Simulation summary

Calculations on ZrNiAl2 (Cmcm) with r²SCAN yield a unit cell volume (16 atoms) of 250.2 Å³.

Calculations on Hg₅Se₄Te (No. 160) with Hartree-Fock yield a unit cell volume (hexagonal axes) of 979.6 Å³, a number of formula units Z of 3 and a volume per atom of 32.65 Å³.

Calculations on Cu₂CdSiSe₃S (No. 8) with r²SCAN yield a unit cell volume (Z = 2) of 344.2 Å³ and a volume per atom of 21.51 Å³.

Calculations on CaFe2O4-type strontium indate with r2SCANh yield a unit cell volume of 368.8 Å³ and a number of formula units Z of 4.

With WC, we obtain for SnSi₃ (No. 156) a unit cell volume of 94.71 Å³ and a number of formula units Z of 1.

Calculations on LiAgI₂ (No. 156) with r2SCAN+rVV10 yield a unit cell volume (4 atoms) of 133.4 Å³.

With r²SCAN, we obtain for Ag₂Zn₃O₄ (No. 1) a unit cell volume of 241.2 Å³ and a number of formula units Z of 2.

With r2SCAN+U+rVV10, we obtain for CrH₂Cl₆ (No. 15) a unit cell volume of 756.0 Å³ and a number of atoms in the cell of 36.

With r²SCAN, we obtain for Fe₂Ir₃ (No. 166) a unit cell volume (hexagonal axes, Z = 3) of 202.7 Å³.

Calculations on NbP (P-6m2) with SevenNet-l3i5 (machine-learned potential) yield a unit cell volume (2 atoms) of 32.14 Å³ and a volume per atom of 16.07 Å³.

With r²SCAN, we obtain for Li₂LaAlO₄ (No. 121) a unit cell volume (16 atoms) of 179.2 Å³.

With r²SCAN, we obtain for HfGeSi₂O₈ (No. 3) a unit cell volume of 122.8 Å³ and a number of atoms in the cell of 12.

With r2SCAN+rVV10, we obtain for cesium germanium tribromide (No. 40) a unit cell volume (Z = 4) of 752.8 Å³.

With GGA-PBEsol, we obtain for Ta₂Pb (No. 139) a unit cell volume of 116.6 Å³ and a number of atoms in the cell of 6.

With SevenNet-l3i5 (machine-learned potential), we obtain for Co₂NiSi₆ (No. 71) a unit cell volume (18 atoms) of 232.0 Å³.

With PET-OMat-S (machine-learned potential), we obtain for Zr₂AgAl₃ (No. 166) a unit cell volume (hexagonal axes, 18 atoms) of 324.5 Å³.